formula  space group  method  remark  result
1T-platinum disulfide  -  r²SCAN+rVV10  -  conventional cell volume 56.04 Å³; number of atoms in the cell 3; volume per atom 18.68 Å³
In3Li  Pm-3m  TM  -  unit cell volume 87.42 Å³; number of atoms in the cell 4
L12 Ru$_3$Nb  -  r2SCAN  -  cell volume (4 atoms) 58.04 Å³
orthorhombic nickel germanide  Pnma  PBEsol  -  conventional cell volume (8 atoms) 104.9 Å³; volume per atom 13.12 Å³
monoclinic HgZn$_3$Se$_4$  Cm  r2SCAN  -  volume of the unit cell 389.2 Å³; number of formula units Z 2
cubic Sn$_2$Tl$_2$S$_3$  I2$_1$3  r²SCAN+rVV10  -  unit cell volume (Z = 4) 864.6 Å³
Ni2PdAl2  I4/mmm  r2SCAN  -  unit cell volume 124.1 Å³; number of atoms in the cell 10
Ge7C  Pm  GFN1-xTB (tight binding)  -  unit cell volume (8 atoms) 170.1 Å³
tetragonal Ga$_2$CaBa$_5$O$_2$  I4/mmm  vdW-DF3-opt1  -  volume of the conventional unit cell 581.0 Å³; number of formula units Z 2
ScMnCo4Al2  P4/mmm  r2SCAN  -  volume of the unit cell (Z = 1) 99.68 Å³
triclinic HgCuNaGeSSe$_3$  P1  PBEsol0  -  volume of the unit cell 192.5 Å³; number of atoms in the cell 8
Nb4RuAlC2  P-6m2  r2SCAN  -  unit cell volume 113.5 Å³; number of formula units Z 1
orthorhombic SnSeTe  Pnma  PBEsol  -  unit cell volume (Z = 4) 375.0 Å³; volume per atom 31.25 Å³
monoclinic AlTlI$_4$  P2$_1$/c  HSEsol  -  cell volume V (24 atoms) 1005 Å³; volume per atom 41.88 Å³
hexagonal Th$_2$YB$_6$C$_3$  P6/mmm  r2SCAN  -  volume of the unit cell (Z = 1) 142.8 Å³; volume per atom 11.90 Å³
trigonal VBaAsO$_6$  P$\bar{3}$1m  MS0  -  cell volume (18 atoms) 247.9 Å³
orthorhombic W$_2$SeTe$_3$  Pmc2$_1$  r²SCAN+rVV10  -  unit cell volume 294.4 Å³; number of formula units Z 2; volume per atom 24.54 Å³
tetragonal MnFe$_3$Nd$_2$Ge$_4$  P$\bar{4}$m2  PBE  -  cell volume V (Z = 1) 172.3 Å³
AgNaIn2Se4  I-42m  PBEsol  -  volume of the conventional unit cell (16 atoms) 457.3 Å³; volume per atom 28.58 Å³
NaNCO  Cmcm  r²SCAN+D3(BJ)  -  conventional cell volume (16 atoms) 218.6 Å³
cubic TaZrSr$_2$O$_6$  Fm$\bar{3}$m  r2SCAN  -  volume of the unit cell 547.1 Å³; number of formula units Z 4
rhombohedral AlInAsSb  R3m  r2SCAN  -  conventional cell volume (hexagonal axes) 693.6 Å³; number of formula units Z 6
cubic In$_4$Sb$_3$N  P$\bar{4}$3m  PBEsol  -  cell volume 230.1 Å³; number of atoms in the cell 8
tetragonal ZnPd$_3$Sr$_2$Ge$_4$  P$\bar{4}$m2  HSE12  -  cell volume V 198.5 Å³; number of formula units Z 1
MoGaO3  C2/c  PET-OMat-S (machine-learned potential)  not the ground state  cell volume 545.4 Å³; number of atoms in the cell 40
trigonal Pa$_2$C$_2$S  P$\bar{3}$m1  r2SCAN  -  conventional cell volume (5 atoms) 89.85 Å³; volume per atom 17.97 Å³
cubic Rb$_2$CsAs  Fm$\bar{3}$m  HSE06  -  volume of the conventional unit cell 638.8 Å³; number of formula units Z 4
rhombohedral NbTiCAs  R3m  PET-OMat-S (machine-learned potential)  -  conventional cell volume (hexagonal axes, Z = 3) 169.7 Å³
tetragonal AlBAs$_2$  P$\bar{4}$m2  PBEsol  -  volume of the conventional unit cell 72.14 Å³; number of atoms in the cell 4
PtSeO4  Cmcm  HSE06  -  volume of the unit cell (Z = 4) 286.1 Å³
GdB6  Pm-3m  HSE06  -  conventional cell volume 68.60 Å³; number of formula units Z 1
hexagonal Hf$_3$AsSe$_3$  P6$_3$/m  r2SCAN  -  conventional cell volume (14 atoms) 347.3 Å³